We ran r2SCAN on Hf<sub>5</sub>Mg<sub>3</sub> (Pmm2, orthorhombic) and found that its energy above hull (E<sub>hull</sub>) is 69 meV per atom, its cohesive energy is 4.55 eV atom⁻¹, its Fermi-level density of states is 0.65 per eV per atom, its bare electronic specific heat coefficient γ is 12.24 mJ/(mol K²), its mass per unit volume is 9.02 g/cc and its formation energy E<sub>f</sub> calculated with spin–orbit coupling (SOC) is 0.064 eV atom⁻¹.
When BaSe<sub>3</sub>Ti (C2/m, monoclinic) is calculated with r2SCAN+rVV10, the energy above hull (E<sub>hull</sub>) is 1 meV per atom, the cohesive energy is 4.82 eV atom⁻¹, the Fermi-level density of states is 0.18 per eV per atom, the bare electronic specific heat coefficient γ is 2.10 mJ/(mol K²) and the mass per unit volume is 5.42 g/cc.
We ran r2SCAN on Mo<sub>2</sub>Pd<sub>3</sub>Pt<sub>4</sub> (C2/m, monoclinic) and found that its energy above hull (E<sub>hull</sub>) is 27 meV per atom, its cohesive energy is 5.38 eV atom⁻¹, its Fermi-level density of states is 0.57 per eV per atom, its bare electronic specific heat coefficient γ is 12.06 mJ/(mol K²), its mass per unit volume is 15.89 g/cc and its formation energy E<sub>f</sub> calculated with spin–orbit coupling (SOC) is -0.228 eV atom⁻¹.
When MnFeI6 (C2/m) is calculated with r2SCAN+U+rVV10, the energy above hull (E<sub>hull</sub>) is 118 meV per atom, the Fermi-level density of states is 0.66 per eV per atom, the bare electronic specific heat coefficient γ is 12.48 mJ/(mol K²), the mass per unit volume is 5.07 g/cc and the formation energy E<sub>f</sub> calculated with spin–orbit coupling (SOC) is -0.364 eV atom⁻¹.
When Au<sub>3</sub>Nb<sub>12</sub>Ta (Pmmm, orthorhombic) is calculated with r2SCAN, the energy above hull (E<sub>hull</sub>) is 0.0 meV per atom, the cohesive energy is 6.08 eV atom⁻¹, the Fermi-level density of states is 1.06 per eV per atom, the bare electronic specific heat coefficient γ is 40.0 mJ/(mol K²), the mass per unit volume is 10.93 g/cc and the formation energy E<sub>f</sub> calculated with spin–orbit coupling (SOC) is -0.148 eV atom⁻¹.
We ran r2SCAN on Al<sub>4</sub>NiRhY<sub>2</sub> (Amm2, orthorhombic) and found that its energy above hull (E<sub>hull</sub>) is 7 meV per atom, its cohesive energy is 4.87 eV atom⁻¹, its Fermi-level density of states is 0.57 per eV per atom, its bare electronic specific heat coefficient γ is 10.64 mJ/(mol K²) and its mass per unit volume is 5.07 g/cc.
When CoIrZn<sub>6</sub> (Pmm2, orthorhombic) is calculated with r2SCAN, the energy above hull (E<sub>hull</sub>) is 66 meV per atom, the cohesive energy is 2.71 eV atom⁻¹, the Fermi-level density of states is 0.36 per eV per atom, the bare electronic specific heat coefficient γ is 6.88 mJ/(mol K²), the mass per unit volume is 10.11 g/cc and the formation energy E<sub>f</sub> calculated with spin–orbit coupling (SOC) is -0.119 eV atom⁻¹.
We ran r2SCAN+rVV10 on BiSeSn<sub>4</sub>Te<sub>2</sub> (P2/m, monoclinic) and found that its energy above hull (E<sub>hull</sub>) is 73 meV per atom, its cohesive energy is 3.20 eV atom⁻¹, its Fermi-level density of states is 0.40 per eV per atom, its bare electronic specific heat coefficient γ is 7.60 mJ/(mol K²), its mass per unit volume is 7.04 g/cc and its formation energy E<sub>f</sub> calculated with spin–orbit coupling (SOC) is -0.177 eV atom⁻¹.
When CuNi<sub>2</sub>Rh<sub>9</sub> (P4/mmm, tetragonal) is calculated with r2SCAN, the energy above hull (E<sub>hull</sub>) is 43 meV per atom, the cohesive energy is 5.14 eV atom⁻¹, the Fermi-level density of states is 0.95 per eV per atom, the bare electronic specific heat coefficient γ is 26.8 mJ/(mol K²) and the mass per unit volume is 11.59 g/cc.
We ran r2SCAN on Pd2Zn (P2/m) and found that its energy above hull (E<sub>hull</sub>) is 27 meV per atom, its cohesive energy is 3.68 eV atom⁻¹, its Fermi-level density of states is 0.36 per eV per atom, its bare electronic specific heat coefficient γ is 2.52 mJ/(mol K²) and its mass per unit volume is 10.78 g/cc.
We ran r2SCAN+U on NbNi<sub>3</sub>O<sub>16</sub>P<sub>4</sub> (Pm, monoclinic) and found that its energy above hull (E<sub>hull</sub>) is 102 meV per atom, its Fermi-level density of states is 0.09 per eV per atom, its bare electronic specific heat coefficient γ is 5.3 mJ/(mol K²) and its mass per unit volume is 3.92 g/cc.
When AgPd<sub>4</sub>Pt<sub>4</sub> (I4/mmm, tetragonal) is calculated with r2SCAN, the energy above hull (E<sub>hull</sub>) is 31 meV per atom, the cohesive energy is 4.68 eV atom⁻¹, the Fermi-level density of states is 1.40 per eV per atom, the bare electronic specific heat coefficient γ is 29.70 mJ/(mol K²), the mass per unit volume is 15.88 g/cc and the formation energy E<sub>f</sub> calculated with spin–orbit coupling (SOC) is -0.023 eV atom⁻¹.